Calculations on tetragonal ordered ZnSn0.5Si0.5P2 (space group I-4) with an optimally tuned hybrid (PBE-based, with a spin-orbit correction) yield a calculated direct–fundamental bandgap difference (optimally tuned hybrid functional) of 0.23 eV.